Computed values

At the r2SCAN meta-GGA level, cubic VC shows a conventional cell volume (Z = 4) of 71.20 Å³ and a volume per atom of 8.900 Å³.
According to r2SCAN+U, Cu16Mg7VO32 (Cm, No. 8) has a conventional cell volume of 1249 Å³ and a number of atoms in the cell of 112.
At the DFT (PBE) level, hcp Pt (P63/mmc, No. 194) shows a conventional cell volume (2 atoms) of 31.38 Å³ and a volume per atom of 15.69 Å³.
According to DFT (PBEsol), In3GaTe2S2 (Pm) has a conventional cell volume of 212.8 Å³, a number of formula units Z of 1 and a volume per atom of 26.60 Å³.
At the SevenNet-l3i5 (machine-learned potential) level, BaBi2O6 (P-31m, No. 162) shows a conventional cell volume of 164.0 Å³, a number of atoms in the cell of 9 and a volume per atom of 18.22 Å³.
According to PET-OMat-S (machine-learned potential), Ca6PtO8 (Fm-3m, No. 225) has a conventional cell volume (60 atoms) of 866.2 Å³.
According to r2SCAN meta-GGA, V5W4Mn (P4/mmm, No. 123) has a conventional cell volume (Z = 1) of 142.3 Å³.
According to r2SCAN+rVV10, Ga3S4 (P21/c) has a conventional cell volume (28 atoms) of 635.9 Å³ and a volume per atom of 22.71 Å³.
At the r2SCAN+rVV10 level, LiZnSiPN4 (Pc, No. 7) shows a conventional cell volume of 155.0 Å³ and a number of formula units Z of 2.
At the DFT (PBEsol) level, MgMnCu4Zn2 (P4/mmm, No. 123) shows a conventional cell volume of 103.0 Å³ and a number of atoms in the cell of 8.
At the r2SCAN meta-GGA level, Sc8O6N (Fm-3m, No. 225) shows a conventional cell volume (Z = 4) of 713.4 Å³.
According to r2SCAN+rVV10, defect chalcopyrite HgGa2Te4 has a conventional cell volume (Z = 2) of 445.3 Å³.
According to r2SCAN meta-GGA, V3Pt4 (Amm2, No. 38) has a conventional cell volume (Z = 4) of 405.2 Å³.
At the r2SCAN+rVV10+SOC level, Zr2SnS6 (C2/m) shows a conventional cell volume (Z = 2) of 416.0 Å³.
According to optB88-vdW, RhNiCuAl3 (P4mm, No. 99) has a conventional cell volume of 78.53 Å³ and a number of atoms in the cell of 6.
According to DFT (PBEsol), rock-salt PbTe has a conventional cell volume of 267.4 Å³ and a number of formula units Z of 4.
At the DFT (PBEsol) level, TaPSe (Immm, No. 71) shows a conventional cell volume (Z = 4) of 203.7 Å³ and a volume per atom of 16.98 Å³.
According to HSE12s, Ga5Al2As4Sb3 (R3m, No. 160) has a conventional cell volume (hexagonal axes, 42 atoms) of 1069 Å³.
At the vdW-DF-cx level, Ca3ZnAl (Cmcm, No. 63) shows a conventional cell volume (Z = 4) of 553.4 Å³ and a volume per atom of 27.67 Å³.
At the DFT (PBEsol) level, In3AsSb2 (Imm2, No. 44) shows a conventional cell volume of 389.0 Å³ and a number of atoms in the cell of 12.
At the optB86b-vdW level, Ga6GeIO13F3 (Cm, No. 8) shows a conventional cell volume (Z = 2) of 502.1 Å³ and a volume per atom of 10.46 Å³.
According to DFT (PBE), GeSb2Se2Te2 (I-4m2, No. 119) has a conventional cell volume of 404.8 Å³ and a number of atoms in the cell of 14.
At the r2SCAN meta-GGA level, Ni2CuIn (I4/mmm, No. 139) shows a conventional cell volume (Z = 2) of 103.2 Å³.
At the r2SCAN+rVV10 level, Ba2Ag3ZnBi4 (P-4m2, No. 115) shows a conventional cell volume (Z = 1) of 287.0 Å³.